First-principles data

When a F-for-O substitution in Sn2S3O12 [P-1] (most favourable growth environment for this defect, position 2i, (x, y, z) = (0.32, 0.39, 0.86)) is calculated with r2SCAN+rVV10 with HSE06 band edges, the formation energy (charge +1, Fermi level at VBM) is -1.01 eV, the formation energy (charge 0, Fermi level at VBM) is 2.13 eV and the formation energy (charge -1, Fermi level at VBM) is 3.46 eV.
When Mn2B (dimanganese boride) [I4/mcm] is calculated with DFT (PBEsol), the lattice constant a is 5.025 angstrom, the lattice parameter c is 4.069 angstrom, the volumetric mass density is 7.802 g/cm³, the average nearest-neighbor distance ⟨d_NN⟩ is 2.110 angstrom and the shortest interatomic distance is 2.035 angstrom. Experiment gives it a = 5.15, c = 4.21 Å (CuAl2 type (C16)) and a density of 7.19 g/cm³ (CuAl2 type, X-ray density, X-ray diffraction).
We ran r2SCAN+rVV10 on Pu2URb3S6 [C2/m] and found that its VBM offset between the two spin channels is 2.50 eV and its energy of the other spin channel's band edge above the conduction band minimum is 0.73 eV.
We ran DFT (PBEsol) on In5Pt [Fmmm] and found that its N(E) within ~0.4 eV of E_F is 0.257 states/eV per atom.
When NbWSi4C6 [P3m1] is calculated with HSE06 hybrid DFT (remark: doubtful: it includes the strain energy of another functional's geometry), the formation enthalpy is 0.08 eV/atom.
We ran r2SCAN meta-GGA on Na6OTe2 [Fm-3m] and found that its lowest ω_opt(Γ) (< 0 if imaginary) is 22.26 cm⁻¹, its average ε_∞ is 4.766, its long-wavelength index of refraction (isotropic average) is 2.183 and its birefringence n_∥ − n_⊥ relative to the optic axis is 0.000.
We ran r2SCAN+SOC on Pd2Pt2Ba2P3 [I-4m2] and found that its N(E) within ~0.2 eV of E_F is 0.395 states/eV per atom.
We ran r2SCAN meta-GGA on Ga3Cr2Ti4C3 [C2/c] and found that its Ti 3d projected DOS at the Fermi level (states/eV per Ti atom) is 0.59, its Cr 3d projected DOS at the Fermi level (states/eV per Cr atom) is 0.64, its Ga 4s projected DOS at the Fermi level (states/eV per Ga atom) is 0.013, its Ga 4p projected DOS at the Fermi level (states/eV per Ga atom) is 0.12 and its C 2p projected DOS at the Fermi level (states/eV per C atom) is 0.040.
We ran a dielectric-dependent hybrid+SOC on the β-AlIn0.25Ga0.75O3/β-(Al0.625Ga0.375)2O3 heterojunction, strained to β-(Al0.625Ga0.375)2O3 (010) (remark: this method failed a lab check: barrier for holes) and found that its valence band offset of β-AlIn0.25Ga0.75O3 with respect to β-(Al0.625Ga0.375)2O3 is -0.013 eV.
We ran r2SCAN meta-GGA on Ti5MnCo6 [Cmmm] and found that its volume dependence of the magnetic moment, ∂ln m/∂ln V is 1.41 and its bulk modulus (K) is 162 GPa.
When Ru4MgSc5 [P4/mmm] is calculated with r2SCAN meta-GGA, the Fermi-level density of states is 0.53 per eV per atom.
We ran optPBE-vdW on a Bi-for-Ni substitution in NiMg3O4 [Pm-3m] (1 out of 8) (remark: doubtful: it includes the strain energy of another functional's geometry) and found that its energy of substitution is 3.14 eV.
When GaAgAt4 [I-4] is calculated with r2SCAN+SOC, the valence-band spin splitting is 5 meV, the valence-band spin-splitting constant is 0.22 eV Å, the magnitude of the conduction-band spin splitting is 17 meV and the coefficient α of the linear-in-k spin splitting in the conduction band is 0.62 eV Å.
When MoIr2Pt [Ama2] is calculated with r2SCAN meta-GGA, the interband part of Im ε(ω) at a photon energy of 3 eV is 37 and the interband part of Im ε(ω) at a photon energy of 5 eV is 9.7.
We ran r2SCAN meta-GGA on Ag2LaSr [Fm-3m] and found that its elastic constant C11 is 66.4 GPa, its elastic constant C12 is 33.8 GPa and its elastic constant C44 is 21.6 GPa.
When a sheet of ZrHfS2Se2 [C2/m] (number of layers: 3) is calculated with PET-OMAD-S+D3(BJ) (machine-learned potential), the cleavage energy E_cl is 0.74 J/m2.
We ran r2SCAN meta-GGA on the W5Si3-type pentavanadium trisilicide(110) surface (terminated by half a layer of Si, with 2 V beneath) and found that its displacement of surface silicon atoms away from the middle of the slab is 0.01 angstrom.
We ran r2SCAN+rVV10 on C26H20B2Cl2N4O4 [P-1] and found that its elastic constant C11 is 26.2 GPa, its elastic constant C12 is 9.5 GPa, its elastic constant C13 is 12.5 GPa, its elastic constant C22 is 14.2 GPa, its elastic constant C23 is 8.6 GPa and its elastic constant C33 is 34.8 GPa.
We ran r2SCAN with HSE06 band edges on an O-site vacancy in B-type dysprosia (site multiplicity 4, Wyckoff letter i, coordinates 0.03, 0, 0.66) and found that its emission FWHM at room temperature for hole capture in charge state +1 is 0.68 eV.
When Al6Pd [P4/mmm] is calculated with HSE12s+SOC, the N(E) within ~0.2 eV of E_F is 0.309 states/eV per atom.
When IrNb2Si2 [C2/m] is calculated with r2SCAN meta-GGA, the plasma frequency ω_p is 2.45 eV, the root-mean-square Fermi velocity is 3.18 ×10⁵ m/s, the ρλ is 28.7 ×10⁻¹⁶ Ω m², the minimum unscreened plasma frequency is 2.24 eV, the largest intraband plasma frequency is 2.64 eV and the ρ_0λ along the best axis is 24.7 ×10⁻¹⁶ Ω m².
We ran PBEsol+D3(BJ) on BaSiF6 (barium fluorosilicate) [R-3m] and found that its theoretical bandgap is 7.54 eV.
We ran r2SCAN with HSE06 band edges on Hf on Zn's site in zinc-blende ZnSe [F-43m] (remark: further charges may be stable) and found that its number of unpaired electrons per defect of charge +2 is 0.00 and its number of unpaired electrons per defect of charge +1 is 1.
We ran MACE-MPA-0 (machine-learned potential) on Zn3RhCa2 [P63/mmc] (remark: without LO-TO splitting) and found that its highest-frequency Γ mode without LO–TO splitting is 195 cm⁻¹.